Simulation summary

Task: estimate the LDA result for AlZr2Sn (#139).
Answer: volume of the conventional unit cell 156.2 Å³ and number of atoms in the cell 8

Q: What does PBEsol give for iron monoboride (#63)?
A: The cell volume V is 62.00 Å³ and the number of formula units Z is 4.